Q: What does r2SCAN give for TaMgCaN$_3$ (P2$_1$/m)?
A: The mean Bader basin volume (Ca) is 11.0 Å³, the mean Bader basin volume (Mg) is 5.1 Å³, the mean Bader basin volume (Ta) is 10.1 Å³ and the mean Bader basin volume (N) is 15.0 Å³.

Task: estimate the r2SCAN result for In$_{11}$Ni$_6$Pr$_5$ (Cmmm).
Answer: mean Bader basin volume (Pr) 21.8 Å³, mean Bader basin volume (Ni) 17.3 Å³ and mean Bader basin volume (In) 23.7 Å³

Task: estimate the r2SCAN result for YBi$_{2}$IrO$_{8}$ (No. 65).
Answer: mean Bader basin volume (Y) 12.8 Å³, mean Bader basin volume (Bi) 15.7 Å³, mean Bader basin volume (Ir) 11.4 Å³ and mean Bader basin volume (O) 14.2 Å³

Q: What does r2SCAN give for In$_2$Pt$_4$Sr$_3$ (C2/m)?
A: The mean Bader basin volume (Sr) is 19.7 Å³, the mean Bader basin volume (Pt) is 29.1 Å³ and the mean Bader basin volume (In) is 23.6 Å³.

Task: estimate the r2SCAN result for Ni$_4$GeP (Pnma).
Answer: mean Bader basin volume (Ni) 10.6 Å³, mean Bader basin volume (Ge) 13.7 Å³ and mean Bader basin volume (P) 12.3 Å³

Task: estimate the r²SCAN+rVV10 result for GaInLiI$_3$ (P2$_1$/m).
Answer: mean Bader basin volume (Li) 4.1 Å³, mean Bader basin volume (In) 31.9 Å³, mean Bader basin volume (Ga) 24.2 Å³ and mean Bader basin volume (I) 49.6 Å³

Task: estimate the r2SCAN result for CuNi$_3$Nb$_2$ (P6$_3$/mmc).
Answer: mean Bader basin volume (Nb) 14.5 Å³, mean Bader basin volume (Ni) 12.3 Å³ and mean Bader basin volume (Cu) 11.9 Å³

Task: estimate the r2SCAN result for Ru$_2$ZnBa$_3$O$_9$ (P6$_3$/mmc).
Answer: mean Bader basin volume (Ba) 21.9 Å³, mean Bader basin volume (Zn) 8.4 Å³, mean Bader basin volume (Ru) 9.7 Å³ and mean Bader basin volume (O) 12.4 Å³

Q: What does r2SCAN give for TaLaON$_2$ (Fmmm)?
A: The mean Bader basin volume (La) is 18.0 Å³, the mean Bader basin volume (Ta) is 9.3 Å³, the mean Bader basin volume (O) is 11.5 Å³ and the mean Bader basin volume (N) is 13.4 Å³.

Q: What does r2SCAN give for Y4C2BiSb (P-6m2)?
A: The mean Bader basin volume (Y) is 15.6 Å³, the mean Bader basin volume (C) is 21.1 Å³, the mean Bader basin volume (Bi) is 38.6 Å³ and the mean Bader basin volume (Sb) is 36.5 Å³.

Task: estimate the r²SCAN+rVV10 result for C$_6$H$_{18}$FeHgN$_4$Sb$_2$Se$_5$ (P$\bar{1}$).
Answer: mean Bader basin volume (N) 11.9 Å³, mean Bader basin volume (H) 5.4 Å³, mean Bader basin volume (Hg) 25.5 Å³, mean Bader basin volume (Fe) 12.3 Å³, mean Bader basin volume (Sb) 27.3 Å³ and mean Bader basin volume (C) 7.6 Å³

Task: estimate the r²SCAN+rVV10 result for TlInZrSe3 (P21/m).
Answer: mean Bader basin volume (Tl) 32.2 Å³, mean Bader basin volume (In) 24.5 Å³, mean Bader basin volume (Zr) 13.6 Å³ and mean Bader basin volume (Se) 31.3 Å³

Q: What does r2SCAN give for Ba2Mg3Ag2 (C2/m)?
A: The mean Bader basin volume (Ba) is 31.2 Å³, the mean Bader basin volume (Mg) is 23.0 Å³ and the mean Bader basin volume (Ag) is 41.0 Å³.

Q: What does r²SCAN+rVV10 give for C$_{35}$H$_{33}$NO$_4$S (P1)?
A: The mean Bader basin volume (C) is 10.4 Å³, the mean Bader basin volume (H) is 6.4 Å³, the mean Bader basin volume (O) is 18.3 Å³, the mean Bader basin volume (N) is 11.4 Å³ and the mean Bader basin volume (S) is 5.5 Å³.

Task: estimate the r²SCAN+rVV10 result for PdRbCsI$_4$ (Pmmm).
Answer: mean Bader basin volume (Cs) 38.9 Å³, mean Bader basin volume (Rb) 29.5 Å³, mean Bader basin volume (Pd) 27.1 Å³ and mean Bader basin volume (I) 50.4 Å³

Task: estimate the r²SCAN+rVV10 result for α-BeCl2 (Ibam).
Answer: mean Bader basin volume (Be) 1.8 Å³ and mean Bader basin volume (Cl) 31.6 Å³

Q: What does r²SCAN+rVV10 give for MnRbSbTe$_3$ (P2$_1$/m)?
A: The mean Bader basin volume (Rb) is 29.5 Å³, the mean Bader basin volume (Mn) is 16.1 Å³, the mean Bader basin volume (Sb) is 25.3 Å³ and the mean Bader basin volume (Te) is 46.2 Å³.

Task: estimate the r2SCAN result for PdSrF$_5$ (C2/c).
Answer: mean Bader basin volume (Sr) 17.4 Å³, mean Bader basin volume (Pd) 12.4 Å³ and mean Bader basin volume (F) 16.6 Å³

Q: What does r2SCAN give for ZrSc$_2$B$_6$ (P6/mmm)?
A: The mean Bader basin volume (Sc) is 9.3 Å³, the mean Bader basin volume (Zr) is 12.1 Å³ and the mean Bader basin volume (B) is 10.1 Å³.

Task: estimate the r2SCAN result for AlAu$_2$V$_9$ (Pmmm).
Answer: mean Bader basin volume (V) 12.4 Å³, mean Bader basin volume (Au) 22.8 Å³ and mean Bader basin volume (Al) 15.3 Å³

Q: What does r²SCAN+rVV10 give for KCsSe (Pnma)?
A: The mean Bader basin volume (Cs) is 41.1 Å³, the mean Bader basin volume (K) is 22.4 Å³ and the mean Bader basin volume (Se) is 49.2 Å³.

Task: estimate the r2SCAN result for Ag$_2$YSi$_2$ (I4/mmm).
Answer: mean Bader basin volume (Y) 16.0 Å³, mean Bader basin volume (Ag) 18.9 Å³ and mean Bader basin volume (Si) 19.0 Å³

Q: What does r²SCAN+rVV10 give for HgB2F6 (C2/c)?
A: The mean Bader basin volume (Hg) is 42.4 Å³, the mean Bader basin volume (B) is 1.3 Å³ and the mean Bader basin volume (F) is 16.7 Å³.

Q: What does r²SCAN+rVV10 give for BiAu$_2$Sr$_2$Sb (P$\bar{6}$m2)?
A: The mean Bader basin volume (Sr) is 20.0 Å³, the mean Bader basin volume (Au) is 30.6 Å³, the mean Bader basin volume (Bi) is 35.5 Å³ and the mean Bader basin volume (Sb) is 34.5 Å³.